DFT results

r²SCAN+rVV10 gives K$_2$Pu$_2$ZrSe$_6$ (C2/m, No. 12) an atomic volume of 30.8 A^3/atom. r²SCAN+U predicts that MgNi$_4$O$_8$ (R-3m, No. 166) has an AFM ordering temperature (T$_N$) of 9.4 K, a T$_{MF}$ of 14 K, an asymptotic Curie temperature of -19 K, an energy span of the magnon dispersion of 4.3 meV, a spin-wave velocity along the fastest direction of 3.1 km/s and a minimum spin-wave velocity of 1.1 km/s. r²SCAN predicts that Ca$_2$Ag$_3$TaO$_6$ (C2/m, No. 12) has a closest Ta–O contact distance of 2.00 angstrom, a closest Ag–O contact distance of 2.06 angstrom and a closest Ca–O contact distance of 2.33 angstrom. r²SCAN with HSE06 band edges predicts that an oxygen-site vacancy in CaLu$_2$O$_4$ (Pnma, No. 62) (site 4c at 0.49 0.25 0.29) (remark: further charges may be stable) has a zero-phonon line for hole capture in charge state +1 of 3.03 eV, a relaxation energy E$_{rel}$ (hole capture, initial charge +1) of 1.11 eV, a mean phonon energy of the q → q + 1 hole-capture transition with q = +1 of 46 meV, a lower limit of the Huang-Rhys parameter for hole capture at q = +1 of 24.2, a classical barrier for nonradiative hole capture in charge state +1 of 0.83 eV and a luminescence band maximum for radiative capture of a hole by the defect with charge +1 of 1.92 eV. r²SCAN+D3(BJ) predicts that a (11-20)-oriented WAlN$_2$ surface (P3m1, No. 156) (7.5 Å film) has a surface formation energy of 2.08 J m-2. r²SCAN gives m-Co$_4$Al$_{13}$ (C2/m, No. 12) a plasma frequency of 2.24 eV, a Fermi velocity v$_F$ (rms) of 2.89 ×10⁵ m/s, an electrical resistivity times electron MFP of 31.0 ×10⁻¹⁶ Ω m², a ħω_p,min of 1.91 eV, a maximum plasma energy ħω_p of 2.62 eV and a resistivity scaling figure of merit ρλ for the best axis of 25.6 ×10⁻¹⁶ Ω m². r²SCAN predicts that a (111)-oriented FeNi$_3$Ge$_3$As surface (Pm, No. 6) has a surface formation energy of 1.30 J m-2. HSE predicts that SrNiF$_4$ (Cmc2$_1$, No. 36) has a theoretical minimum direct energy gap of 6.42 eV. r²SCAN predicts that Y$_2$Rh$_2$Al (Immm, No. 71) has an atomic volume of 20.1 A^3/atom. r²SCAN+rVV10 predicts that Y$_3$AsTe$_2$ (Immm, No. 71) (remark: metallic, and in good metals electrons carry most of the heat) has a bulk/shear modulus ratio of 1.76, a longitudinal speed of sound of 4.55 km/s, a transverse wave speed c$_T$ of 2.58 km/s, an average acoustic velocity of 2.87 km/s, a Θ$_D$ of 283 K and a glass limit of κ$_{lat}$ of 0.59 W/(m·K). r²SCAN shifted to the HSE06 gap gives PbMnPuO$_6$ (P-31c, No. 163) a refractive index for 589 nm light polarised normal to the c axis of 2.88 and a c-axis refractive index at 589 nm of 2.72. HISS predicts that WHfTiO$_6$ (P312, No. 149) has a magnetization M of 0.22 μ_B/atom. GGA-PBEsol predicts that In$_2$Ga$_2$AlP$_5$ (I-4m2, No. 119) has a theoretical minimum vertical band gap of 1.328 eV. HSE06 with spin–orbit coupling gives In0.9375Ga0.0625As0.75Sb0.25/InAs on GaSb(001) a conduction-band edge of InAs above that of In$_{0.9375}$Ga$_{0.0625}$As$_{0.75}$Sb$_{0.25}$ of -0.071 eV, a valence-band edge of In$_{0.9375}$Ga$_{0.0625}$As$_{0.75}$Sb$_{0.25}$ above that of InAs of 0.260 eV, a theoretical bandgap of In$_{0.9375}$Ga$_{0.0625}$As$_{0.75}$Sb$_{0.25}$ of 0.074 eV and a theoretical bandgap of InAs of 0.263 eV. r²SCAN+rVV10 gives K$_3$At$_2$Cl (P-3m1, No. 164) an atomic volume of 40.3 A^3/atom. SevenNet-l3i5 (machine-learned potential) predicts that Cu$_3$AgGa$_2$Al$_2$Te$_8$ (C2, No. 5) (+1.6% biaxial strain in the (001) plane, other dimensions held) has a ΔE vs. the undeformed cell of 4.600 meV per atom and a mean in-plane stress σ$_∥$ (positive = tensile) of 1.535 GPa. MACE-MPA-0 (machine-learned potential) predicts that Au$_2$Cu$_3$NiIn$_2$ (Amm2, No. 38) has an atomic volume of 15.9 A^3/atom. r²SCAN predicts that the (103) surface of CrTe (P42/mmc) has a work function of 4.86 eV. r²SCAN predicts that Hf3Zr2Si4 (P21/c) has a worst-axis resistivity scaling figure of merit ρ$_0$ × λ of 26.4 ×10⁻¹⁶ Ω m². r²SCAN+rVV10 gives monoclinic Pb2US4Br (C2/m) a valence-band separation E$_{v1}$ − E$_{v2}$ within the VBM spin channel of 0.03 eV. G0W0+BSE predicts that Sc$_3$AlO$_6$ (R3, No. 146) has a binding energy of the lowest Q = 0 exciton of 0.905 eV, a lowest bright exciton energy of 6.059 eV, a strong-absorption onset (α = 10 μm⁻¹) of 5.997 eV, an optical reflectance for 589 nm light of 11.88 % and a n at 589 nm of 2.052. r²SCAN predicts that Ti5Mo (P-1) has a closest Ti–Mo contact distance of 2.60 angstrom. PET-OMat-S (machine-learned potential) gives AlMo$_5$ (Cmmm, No. 65) (-0.75% biaxial strain in the (010) plane) a ΔE vs. the undeformed cell of 1.795 meV per atom and a mean in-plane stress σ$_∥$ (positive = tensile) of -2.439 GPa. r²SCAN+rVV10 predicts that C$_{16}$H$_{12}$K$_2$O$_6$ (P2$_1$/c, No. 14) has a theoretical band-gap energy of 3.92 eV.